Calculated properties

[SevenNet-0 (machine-learned potential)] AgInGe2O6 (R-3): volume of the conventional unit cell (hexagonal axes) = 435.5 Å³, number of atoms in the cell = 30
[GFN1-xTB (tight binding)] Si₂CGe (Pmn2₁, No. 31): volume of the conventional unit cell = 130.2 Å³, number of atoms in the cell = 8
[optB86b-vdW] AlSnCu (Ima2, No. 46): volume of the conventional unit cell (12 atoms) = 212.1 Å³
[r²SCAN] Rh₃Zn (Pmmm, No. 47): volume of the conventional unit cell = 54.57 Å³, number of formula units Z = 1, volume per atom = 13.64 Å³
[SevenNet-l3i5 (machine-learned potential)] Cs2SrCdBi2 (P-4m2): volume of the conventional unit cell = 268.1 Å³, number of atoms in the cell = 6
[PET-MAD-S 1.6 (machine-learned potential)] L10 PdPt (P4/mmm): volume of the conventional unit cell = 30.27 Å³, number of atoms in the cell = 2
[r2SCAN+rVV10] Pb₂SbI (R-3m, No. 166): volume of the conventional unit cell (hexagonal axes) = 427.1 Å³, number of formula units Z = 3, volume per atom = 35.59 Å³
[r²SCAN] BaMgPd₂Ga₂ (P-3m1, No. 164): volume of the conventional unit cell = 131.3 Å³, number of formula units Z = 1
[MACE-MPA-0 (machine-learned potential)] Si2GeO6 (C2): volume of the conventional unit cell = 244.8 Å³, number of formula units Z = 2
[GGA-PBEsol] CsBr₂ (C2/m, No. 12): volume of the conventional unit cell = 515.8 Å³, number of atoms in the cell = 12
[GGA-PBEsol] NaSrSb (F-43m): volume of the conventional unit cell = 433.4 Å³, number of formula units Z = 4, volume per atom = 36.11 Å³
[GGA-PBEsol] TiAl2Si2 (P-3m1): volume of the conventional unit cell (5 atoms) = 83.16 Å³